Compound  Space group  Case  Functional  γ_surf [J/m^2]
Ni2AgCu5  Pmm2  (110) surface, 10.4 Å film  SevenNet-0 (machine-learned potential)  1.21